Ca₄Nb₆O₁₉ (I23, No. 197) by derived from HSE06, and from the Bethe-Salpeter equation (on r2SCAN's bands, from G0W0's gap), with any spin-orbit correction -> optical gap (first bright exciton, SOC-corrected) 3.54 eV